We ran r2SCAN+rVV10 on LiGdHg30Se8S24 (P1) (remark: the magnetic order is undecided) and found that its magnetic moment is 7.00 μB/formula unit.
When SnU (P6_3/mmc) is calculated with HSE06 hybrid DFT (remark: another spin order may be lower), the total magnetic moment per formula unit is 3.18 μB.
When TbMo5ReSe2S6 (P1) is calculated with r2SCAN meta-GGA (remark: 4f moments left out), the total magnetic moment is 0.00 μB/formula unit.
When HgNi4Ce (F-43m) is calculated with DFT (PBE), the total spin moment is 0.00 μB/formula unit.
We ran DFT (PBE) on Sn2Ag2Sr (I4/mmm) and found that its net moment is 0.00 μB/formula unit.
When PdCs8I6 (Pm-3m) is calculated with r2SCAN+rVV10, the magnetic moment is 0.00 μB per formula unit.
We ran DFT (PBEsol) on Ni3Ir3FeGe (P4mm) (remark: not the ground state) and found that its magnetic moment is 3.39 μB per formula unit.
We ran r2SCAN meta-GGA on Na4B2O5 (Cmcm) and found that its magnetic moment per formula unit is 0.00 μB.
We ran DFT (PBEsol) on Au2NpGe2 (I4/mmm) (remark: not the ground state) and found that its magnetic moment is 4.08 μB/formula unit.
We ran MN15-L on CsCl-type AlFe (remark: other calculations of this phase find no net moment) and found that its total magnetic moment per formula unit is 2.21 μB.
When CuGePS (Pca21) is calculated with r2SCAN+rVV10, the M_tot per f.u. is 0.00 μ_B.
We ran r2SCAN+rVV10 on RbCu2I3 (Cmcm) and found that its magnetic moment per formula unit is 0.00 μB.
We ran r2SCAN meta-GGA on Ta5ZrC6 (C2/m) and found that its net moment is 0.00 μB/formula unit.
We ran DFT (PBEsol) on Nd2BeO3 (Immm) (remark: 4f moments left out) and found that its magnetic moment is 0.00 μB/formula unit.
We ran r2SCAN meta-GGA on CrY3O6 (R-3) (remark: the magnetic order is undecided) and found that its magnetic moment is 0.00 μB per formula unit.
We ran r2SCAN meta-GGA on ReCl2 (R-3m) and found that its total magnetic moment is 1.00 μB per formula unit.
We ran r2SCAN meta-GGA on Ac3MnRe2N8 (P-3m1) and found that its magnetic moment per formula unit is 4.00 μB.
We ran r2SCAN+rVV10 on Li2H2SeS (Pma2) and found that its total spin moment is 0.00 μB per formula unit.
When Cu4AgCo3 (Pmm2) is calculated with DFT (PBEsol) (remark: another spin order may be lower), the magnetic moment is 4.52 μB/formula unit.
We ran r2SCAN+rVV10 on FeTe (C2/m) and found that its net moment per formula unit is 0.00 μB.
We ran r2SCAN meta-GGA on RhPbTe (P2_1/c) and found that its total spin moment is 0.00 μB per formula unit.
When Co2FeSi (Fm-3m) is calculated with r2SCAN meta-GGA, the magnetic moment is 5.98 μB per formula unit.
When 1T-GeS2 is calculated with rev-vdW-DF2, the magnetic moment per formula unit is 0.00 μB.
We ran DFT (PBEsol) on NdMg4Ca (R3m) and found that its total magnetic moment is 0.00 μB/formula unit.
When ThBaCl6 (P4_2/m) is calculated with r2SCAN+rVV10, the net moment per formula unit is 0.00 μB.
When Ti6PbSb (Pm-3) is calculated with r2SCAN meta-GGA, the magnetic moment is 5.96 μB/formula unit.
When melilite-type Be2Y2SiO7 is calculated with r2SCAN meta-GGA, the total magnetic moment is 0.00 μB/formula unit.
We ran DFT-LDA on Li4Fe3CoSe8 (R-3m) (remark: another spin order may be lower) and found that its total magnetic moment is 3.04 μB per formula unit.
We ran r2SCAN meta-GGA on Al7Pt2Ti (I4/mmm) and found that its total magnetic moment per formula unit is 0.00 μB.
When CuZr2 (Fddd) is calculated with r2SCAN meta-GGA, the net magnetic moment is 0.00 μB/formula unit.
We ran DFT (PBEsol) on Al4AgNi3 (R3m) (remark: another spin order may be lower) and found that its magnetic moment per formula unit is 1.27 μB.
We ran r2SCAN meta-GGA on TaAl3Li6F20 (Cmm2) and found that its total spin moment is 0.00 μB/formula unit.